{"compound": "triclinic BrHf2I3Se4", "space_group": "P1, no. 1", "method": "GW (G₀W₀@HSE06)", "theoretical band gap [eV]": 2.59}